At the r2SCAN meta-GGA level, the (311) surface of Sc2AlB6 (Pbam) shows a surface energy of 2.3 J/m².
At the r2SCAN meta-GGA level, FeAl2N3(102) (I-4m2) (remark: may be polar) shows a surface energy of 2.6 J/m².
At the r2SCAN meta-GGA level, BiInO4(210) (P-42_1m) shows a surface energy of 1.1 J/m².
According to r2SCAN meta-GGA, Cs5SiAs3(21-30) (P-62m) has a surface energy of 0.2 J/m².
At the DFT (PBEsol) level, Zn2OS(110) (I-42d) (3.5 Å thick film) shows a surface energy of 0.5 J/m².
According to PET-OMat-S (machine-learned potential), YIrSi(010) (Pnma) (4.2 Å thick film) has a surface energy of 1.3 J/m².
At the r2SCAN meta-GGA level, the (11-21) surface of ErCuIn (P-62m) shows a surface energy of 1.2 J/m².
According to r2SCAN meta-GGA, LuB2C2(001) (P4/mbm) (top layer a half layer of Lu, then B2C2) has a surface energy of 1.7 J/m².
According to r2SCAN meta-GGA, the (10-17) surface of MgHfO3 (R-3) has a surface energy of 1.1 J/m².
At the r2SCAN+rVV10 level, the (0001) surface of beta-As2Te3 (R-3m) shows a surface energy of 0.1 J/m².
According to r2SCAN meta-GGA, the (001) surface of Ba3Te4O11 (P-1) (ending in Te over BaO3) has a surface energy of 0.5 J/m².
According to r2SCAN meta-GGA, CaNb2O4(131) (Cmcm) has a surface energy of 1.2 J/m².
According to r2SCAN+U, the (110) surface of Sr2CrTaO6 (Fm-3m) (ending in half a plane of O over Sr2CrTaO2) has a surface energy of 1.6 J/m².
At the r2SCAN meta-GGA level, Cu7Au5(110) (C2/m) shows a surface energy of 1.3 J/m².
At the DFT (PBEsol) level, AgPb2ClBr4(100) (C2/m) (5.9 Å thick film) shows a surface energy of 0.3 J/m².
At the r2SCAN+rVV10 level, Li4PbTe3(0001) (R-3m) shows a surface energy of 0.3 J/m².
At the r2SCAN+SOC level, ScInSe2(11-20) (R3m) (3.8 Å thick film) (remark: doubtful: it includes the strain energy of another functional's geometry) shows a surface energy of 0.4 J/m².
At the r2SCAN meta-GGA level, LuHf2Re6(01-18) (R-3m) shows a surface energy of 3.0 J/m².
According to r2SCAN meta-GGA, Pb15RhS32(011) (P1) has a surface energy of 0.3 J/m².
At the r2SCAN meta-GGA level, FePd5(010) (Cmmm) (top layer 2 Pd, then FePd) shows a surface energy of 1.6 J/m².
According to r2SCAN meta-GGA, Cs2Li2TiO4(011) (P-1) has a surface energy of 0.4 J/m².
At the r2SCAN meta-GGA level, RuTeSe(100) (P2_13) shows a surface energy of 0.9 J/m².
According to r2SCAN meta-GGA, HfCo2Si2(104) (I4/mmm) (spin polarisation off) has a surface energy of 2.3 J/m².
According to r2SCAN meta-GGA, LiSc3Rh4(02-21) (R-3m) has a surface energy of 1.9 J/m².
At the r2SCAN meta-GGA level, NaRaP(0001) (P-62m) shows a surface energy of 0.7 J/m².
According to r2SCAN meta-GGA, ordered Ta1.5Nb1.5VIr4Ge4(013) (Pmm2) (remark: may be polar) has a surface energy of 2.2 J/m².
According to r2SCAN meta-GGA, Hf2CuSi4(001) (Cmcm) (top layer Hf2CuSi4, then Hf2CuSi4) has a surface energy of 1.9 J/m².
According to r2SCAN meta-GGA, the (101) surface of MnCo4Ga5 (P4/mmm) (ending in CoGa over CoGa and MnGa) has a surface energy of 1.9 J/m².
According to HISS, Ca3Mg4Y2(10-10) (P-3m1) (9.5 Å thick film) (remark: doubtful: it includes the strain energy of another functional's geometry) has a surface energy of 0.9 J/m².
At the r2SCAN+rVV10 level, the (201) surface of cerussite (PbCO3) (Pnma) shows a surface energy of 0.5 J/m².
According to AM05, Mo2VO6(001) (P4_2/mnm) (8.3 Å thick film) (remark: doubtful: it includes the strain energy of another functional's geometry) has a surface energy of 1.4 J/m².
At the r2SCAN meta-GGA level, ZnBeTe2(120) (Pna2_1) shows a surface energy of 0.3 J/m².